Ge2H6O2Te in No. 63 by rVV10 → volume of the conventional unit cell 617.9 Å³, number of atoms in the cell 44, volume per atom 14.04 Å³
full-Heusler TiRh2Mn by r2SCAN+rVV10 → volume of the conventional unit cell 227.2 Å³, number of atoms in the cell 16
KLiAu in P4/nmm by DFT (PBEsol) → volume of the conventional unit cell (6 atoms) 158.1 Å³, volume per atom 26.35 Å³
aluminum indium selenide AlInSe3 in No. 160 by r2SCAN+D3(BJ) → volume of the conventional unit cell (hexagonal axes, Z = 3) 371.4 Å³
ZrTa6W intermetallic in No. 200 by DFT (PBEsol) → volume of the conventional unit cell (8 atoms) 145.5 Å³
NbYN2O in No. 26 by HSE12+SOC → volume of the conventional unit cell 128.5 Å³, number of atoms in the cell 10
bismuth oxide Bi3O4 in No. 1 by r2SCAN+rVV10 → volume of the conventional unit cell (63 atoms) 1130 Å³
AlSbSe4 in No. 12 by r2SCAN+rVV10 → volume of the conventional unit cell (Z = 2) 294.1 Å³
Sn2Zn2SbP3 in No. 5 by r2SCAN+rVV10 → volume of the conventional unit cell 388.8 Å³, number of formula units Z 2, volume per atom 24.30 Å³
indium tungsten telluride InW3Te3 in No. 176 by r2SCAN+rVV10 → volume of the conventional unit cell 359.1 Å³, number of formula units Z 2
titanium germanide TiGe in No. 166 by DFT-LDA → volume of the conventional unit cell (hexagonal axes) 92.06 Å³, number of formula units Z 3
Cs2KInBr6 in Fm-3m by r2SCAN+rVV10 → volume of the conventional unit cell (Z = 4) 1494 Å³
P4S6 in No. 14 by r2SCAN+rVV10 → volume of the conventional unit cell 938.4 Å³, number of atoms in the cell 40
ThCoSn intermetallic in No. 129 by r2SCAN meta-GGA → volume of the conventional unit cell 140.3 Å³, number of atoms in the cell 6
cesium phosphide Cs3P in No. 191 by DFT-LDA → volume of the conventional unit cell 228.9 Å³, number of atoms in the cell 4
strontium zirconium tin oxide Sr2ZrSnO6 in No. 83 by rigid-ion Morse (force field) → volume of the conventional unit cell 137.7 Å³, number of formula units Z 1
IrTi7Hf15BiO48 in No. 35 by r2SCANh → volume of the conventional unit cell (144 atoms) 1702 Å³
InAgPBr in No. 10 by r2SCAN meta-GGA → volume of the conventional unit cell (12 atoms) 272.9 Å³
Si4BC5 in No. 82 by r2SCAN meta-GGA → volume of the conventional unit cell (20 atoms) 192.8 Å³, volume per atom 9.640 Å³
Al2Ni2Ge2O9 in No. 165 by r2SCAN+U → volume of the conventional unit cell 274.8 Å³, number of formula units Z 2
Ag2Pd3Sn intermetallic in No. 12 by DFT (PBEsol) → volume of the conventional unit cell 192.1 Å³, number of formula units Z 2, volume per atom 16.01 Å³
CuV2S4 in Fd-3m by r2SCAN meta-GGA → volume of the conventional unit cell 957.6 Å³, number of atoms in the cell 56
GeSiN2O in No. 4 by DFT (PBEsol) → volume of the conventional unit cell 129.0 Å³, number of atoms in the cell 10
SbGaN2 in No. 166 by DFT (PBEsol) → volume of the conventional unit cell (hexagonal axes, 12 atoms) 146.9 Å³